Crystal  Case  Functional  Remark  Standard deviation over sites of the vertical level above valence band (charge -2 to -3) [eV]
amorphous HfO2  Pt on Hf's site  HSE  this method missed its lab check; a learned potential made the glass; only 3 of 6 sites gave a value  0.41